r2SCAN gives hexagonal Ti6CoS2 (space group P-62m) a volume of 14.4 Å³ per atom. r2SCAN with HSE06 band edges predicts that interstitial Sr in SrCu2O4 (space group I41/a) (in equilibrium with the phases into which the crystal would decompose) (remark: further charges may be stable) has a formation energy ΔEf with the Fermi level at the center of the bandgap of 4.41 eV. r2SCAN gives monoclinic YScAu2O6 (space group P2/m) (remark: doubtful) a hole conductivity effective mass (directional harmonic mean) of 0.972 m_0. r2SCAN+U+rVV10 gives Co(H2PO4)2·2H2O (space group P21/c) a paramagnetic Curie–Weiss temperature of -8.0 K.